Computed values

| compound | symmetry | case | theory | lowest optical phonon frequency at Γ (imaginary shown as negative) [cm^-1] |
|---|---|---|---|---|
| V₅Pd | Cmmm | [001] axis strained by -2.25%, remaining dimensions unchanged | HSE06 hybrid DFT | 151.2 |